1. Co4NiPt5 (P4/mmm, #123): r2SCAN unit cell volume 133.0 Å³, number of atoms in the cell 10
2. Ga3AlBi4 (R3m, #160): PBEsol cell volume (hexagonal axes) 763.6 Å³, number of formula units Z 3
3. AlB2As3 (I-4m2, #119): MACE-MPA-0 (machine-learned potential) cell volume V (Z = 2) 199.8 Å³
4. Pb2HfSnO6 (P4/mmm, #123): r²SCAN+rVV10 unit cell volume (Z = 1) 137.1 Å³, volume per atom 13.71 Å³
5. BInN2 (I-42d, #122): PET-OMAD-S (machine-learned potential) volume of the unit cell 152.8 Å³, number of atoms in the cell 16, volume per atom 9.550 Å³
6. La2TiGaO6 (P4/mmm, #123): CHGNet 0.3.0 (machine-learned potential) volume of the conventional unit cell (Z = 1) 122.5 Å³, volume per atom 12.25 Å³
7. LaAuZnAs2 (P3m1): r2SCAN cell volume 114.0 Å³, number of formula units Z 1, volume per atom 22.80 Å³
8. Co2AlSi (Fm-3m): PET-OMat-S (machine-learned potential) cell volume V (16 atoms) 177.7 Å³
9. CaAg2Si2 (I4/mmm, #139): r2SCAN volume of the unit cell 190.4 Å³, number of formula units Z 2
10. Sr2AlO4 (I4/mmm, #139): MACE-MPA-0 (machine-learned potential) volume of the conventional unit cell 187.3 Å³, number of atoms in the cell 14, volume per atom 13.38 Å³
11. NaB3O5 (P21/c, #14): MS2 unit-cell volume 1193 Å³, number of atoms in the cell 108
12. Au3Ag (Fmmm): PBEsol (remark: doubtful: it relaxed to a cell whose proportions differ from the given one's by over 8%) cell volume V 270.2 Å³, number of formula units Z 4
13. stannite Cu2HgGeS4: SevenNet-0+D3(BJ) (machine-learned potential) unit cell volume 314.5 Å³, number of formula units Z 2
14. perovskite NdRhO3 (Pnma): r2SCAN unit cell volume 243.6 Å³, number of formula units Z 4
15. KInCl3 (R-3, #148): SCAN unit cell volume (hexagonal axes) 920.2 Å³, number of formula units Z 6, volume per atom 30.67 Å³
16. Sr2La2O5 (P-3m1): r2SCAN unit cell volume (Z = 1) 155.2 Å³
17. Sc3As2S (P63/mmc): PET-OMat-S (machine-learned potential) unit-cell volume 239.4 Å³, number of formula units Z 2
18. Ba2As6O11 (P-1, #2): r2SCAN conventional cell volume 643.0 Å³, number of formula units Z 2
19. SnMgSTe (Pmn21, #31): rev-vdW-DF2 unit cell volume (Z = 2) 215.0 Å³
20. ZrTaCSn (P3m1, #156): PET-MAD-S 1.6 (machine-learned potential) cell volume V (16 atoms) 269.4 Å³
21. Sn3GeTe4 (P4/mmm, #123): r²SCAN+rVV10 conventional cell volume 243.0 Å³, number of formula units Z 1
22. rock-salt ScP (Fm-3m): PBEsol cell volume 145.0 Å³, number of formula units Z 4
23. Rb2BaNb2O7 (C2/m, #12): r2SCAN unit-cell volume 372.0 Å³, number of atoms in the cell 24
24. Cd5S2Se2Te (R3m): PBEsol cell volume (hexagonal axes) 838.2 Å³, number of formula units Z 3
25. W2SnP (P4mm, #99): HSE06 unit cell volume 65.44 Å³, number of atoms in the cell 4, volume per atom 16.36 Å³
26. AgTiNbO5 (C2/m, #12): r2SCAN unit-cell volume (64 atoms) 869.8 Å³
27. TaIrRhNi (Pmmm, #47): SevenNet-l3i5 (machine-learned potential) volume of the unit cell 57.12 Å³, number of formula units Z 1, volume per atom 14.28 Å³
28. Li3MgMo2Pd18 (I4mm, #107): r2SCAN volume of the unit cell (Z = 2) 704.9 Å³
29. CdIBr (R-3, #148): PBE cell volume (hexagonal axes, 54 atoms) 2766 Å³, volume per atom 51.22 Å³
30. CaMg2PBi (P3m1): PBE volume of the unit cell (5 atoms) 130.1 Å³, volume per atom 26.02 Å³
31. Ca6TaSO7 (F-43m, #216): r2SCAN unit cell volume 937.5 Å³, number of formula units Z 4
32. Sc3Y2AlN6 (Cm, #8): PBEsol cell volume V 284.6 Å³, number of formula units Z 2, volume per atom 11.86 Å³